Computed values

Cd2Zn2Se3Te (space group C2, #5) (biaxial ε∥ = +1%, (001) plane) was studied in DFT-HSE06, where its calculated bandgap equals 1.64 eV. Ti6Ga2O (space group Fm-3m, #225) was studied in DFT-PBEsol, where its calculated bandgap equals 0.00 eV.